| Crystal | Symmetry | Theory | Unit cell volume [Å³] | Number of formula units Z |
|---|---|---|---|---|
| orthorhombic Fe5GaAl4 | Pmmm | r2SCAN | 125.9 | 1 |